First-principles data

- La8Mg (space group #139): r2SCAN absorptive part of the interband relative permittivity at 0.5 eV 141, absorptive part of the interband relative permittivity at 0.75 eV 89, absorptive part of the interband relative permittivity at 1 eV 58, absorptive part of the interband relative permittivity at 1.25 eV 40, absorptive part of the interband relative permittivity at 1.5 eV 33, absorptive part of the interband relative permittivity at 2 eV 21
- Ca2ZnAl (space group #225): r2SCAN absorptive part of the interband relative permittivity at 0.5 eV 39, absorptive part of the interband relative permittivity at 0.75 eV 11, absorptive part of the interband relative permittivity at 1 eV 7.1, absorptive part of the interband relative permittivity at 1.25 eV 6.5, absorptive part of the interband relative permittivity at 1.5 eV 9.0, absorptive part of the interband relative permittivity at 2 eV 13
- Ta4Ru5Ge (space group P4/mmm): r2SCAN absorptive part of the interband relative permittivity at 0.5 eV 110, absorptive part of the interband relative permittivity at 0.75 eV 42, absorptive part of the interband relative permittivity at 1 eV 23, absorptive part of the interband relative permittivity at 1.25 eV 24, absorptive part of the interband relative permittivity at 1.5 eV 21, absorptive part of the interband relative permittivity at 2 eV 21
- Sr2Pt3Zn4In (space group #115): r2SCAN absorptive part of the interband relative permittivity at 3 eV 9.2, absorptive part of the interband relative permittivity at 5 eV 4.5
- Y6P2NS3 (space group C2/m): r2SCAN absorptive part of the interband relative permittivity at 0.5 eV 56, absorptive part of the interband relative permittivity at 0.75 eV 18, absorptive part of the interband relative permittivity at 1 eV 10, absorptive part of the interband relative permittivity at 1.25 eV 6.3, absorptive part of the interband relative permittivity at 1.5 eV 3.5, absorptive part of the interband relative permittivity at 2 eV 1.6
- MgPtSn2 (space group #63): r2SCAN absorptive part of the interband relative permittivity at 3 eV 15, absorptive part of the interband relative permittivity at 5 eV 7.3
- Sr3Rh7Zn2 (space group R-3m): r2SCAN absorptive part of the interband relative permittivity at 0.5 eV 72, absorptive part of the interband relative permittivity at 0.75 eV 68, absorptive part of the interband relative permittivity at 1 eV 54, absorptive part of the interband relative permittivity at 1.25 eV 52, absorptive part of the interband relative permittivity at 1.5 eV 31, absorptive part of the interband relative permittivity at 2 eV 22
- HfPtAl (space group #189): r2SCAN absorptive part of the interband relative permittivity at 0.5 eV 41, absorptive part of the interband relative permittivity at 0.75 eV 35, absorptive part of the interband relative permittivity at 1 eV 37, absorptive part of the interband relative permittivity at 1.25 eV 20, absorptive part of the interband relative permittivity at 1.5 eV 28, absorptive part of the interband relative permittivity at 2 eV 22
- Au6ZnGa2 (space group #12): r2SCAN absorptive part of the interband relative permittivity at 3 eV 6.3, absorptive part of the interband relative permittivity at 5 eV 4.5
- InHf4Te8 (space group R-3m): r2SCAN+rVV10 absorptive part of the interband relative permittivity at 0.5 eV 4.9, absorptive part of the interband relative permittivity at 0.75 eV 2.5, absorptive part of the interband relative permittivity at 1 eV 5.4, absorptive part of the interband relative permittivity at 1.25 eV 11, absorptive part of the interband relative permittivity at 1.5 eV 12, absorptive part of the interband relative permittivity at 2 eV 9.9
- YAg8Al4 (space group #139): r2SCAN absorptive part of the interband relative permittivity at 3 eV 13, absorptive part of the interband relative permittivity at 5 eV 5.1
- La2GeSi3 (space group #44): r2SCAN absorptive part of the interband relative permittivity at 3 eV 15, absorptive part of the interband relative permittivity at 5 eV 7.9